According to r²SCAN, MgGeO2 (R-3m) (lattice fixed to that of MgGeN2) has an orientationally averaged effective hole mass (harmonic average) of 0.547 mₑ.
According to r²SCAN, FeTi2S4 (Fd-3m) has an atomic volume of 18 Å³ per atom.
At the r²SCAN level, FeVTi2As2 (Immm) shows a computed energy band gap of 0.0 eV.
According to r²SCAN, xenotime-type lutetium phosphate has an orientationally averaged coefficient of linear thermal expansion αL at 300 K from fully quasiharmonic r²SCAN calculations of 4.9 ppm/K and a r²SCAN fraction of the positive part of CTE(300 K) compensated by modes with γi < 0 of 3 %. Measurements on it find a linear thermal expansion coefficient of 6.44 10⁻⁶/K (zircon, 298 to 1273 K, average over axes, high-temperature XRD).
At the r2SCAN+rVV10 level, CsPbCl3 (cesium lead chloride) (C2/c) shows a density ρ of 4.15 g/cc, a signed distance to the hull of all other phases (positive above) of 72 meV atom⁻¹ and an atomisation energy per atom of 3.33 eV/atom. In experiments on CsPbCl3 (cubic perovskite, Pm-3m), the density is 4.168 g/cm³ (323 K, X-ray density).
According to r²SCAN, Co3Ga2Sn (P-6m2) has a largest atom-resolved magnetic moment of 1.52 μ_B, a magnetic polarization J of 0.00 T, an abs(P(EF)) of 0.0 % and an energy of the lowest non-ferromagnetic order relative to the ferromagnetic state of -7 meV per magnetic atom.
According to r²SCAN, Se substituting for As in InAlAsBi (R3m) (sublattice concentration 1/7) has a cell parameter a of 4.444 Å, a c-axis lattice parameter of 21.54 Å, a ⟨d⟩ from the doped site to its 4 NNs of 2.740 Å and an atomic volume change ΔΩ/Ω0 of 1.470 %.
At the r²SCAN level, Cu3La2NaP3 (P63/mmc) shows an enthalpy of formation of -0.9 eV/atom.
At the PBE level, WZrC (P3m1) shows an enthalpy of formation of -0.4 eV/atom.
According to r²SCAN, PbIBr (Pnma) has a high-frequency relative permittivity of 6.44.
At the r²SCAN level, cubic aluminum phosphide (uniaxially strained by +1% along [111]) shows a strain energy Es of 1.022 meV atom⁻¹ and an applied uniaxial stress (σ > 0 for tension) of 1.621 GPa.
At the GW (G0W0 from PBE) level, 2H-SnS2 (P-3m1) (-2% biaxial strain in the (0001) plane) shows a computed energy band gap of 2.1 eV. Experimentally, SnS2 (P-3m1) has a band gap of 2.2 eV (n-type).
According to PBE, Co6NbTi (P-6m2) has an enthalpy of formation of -0.2 eV/atom.
At the LDA level, Al2InP2As (P3m1) shows an atomic volume of 22 Å³ per atom.
According to r²SCAN, RhBaH2 (P4/mmm) has a phonon-limited electrical resistivity at 300 K in the lowest-resistivity direction of 4.22 μΩ·cm, a resistivity anisotropy ρ_max/ρ_min of 5.42, a ρph(77 K) from Ziman's formula with r2SCAN of 0.82 μΩ·cm, a r2SCAN phonon-limited TCR at 300 K of 0.59 % per K, a Drude mean free time of electrons at 300 K from the r2SCAN functional of 33.3 fs and a plasma energy ħω_p (r2SCAN) of 5.03 eV.
At the VASP (PBEsol with hybrid band edges) level, GaSb, doped with 10^18.93 cm⁻³ Cd, grown at 520 °C with anion share 0.5 shows a log10 p (cm^-3) of 18.93, a base-10 logarithm of the compensating charge per cubic centimeter of 14.51 and a supersaturation expressed as a chemical potential difference of -0.186 eV.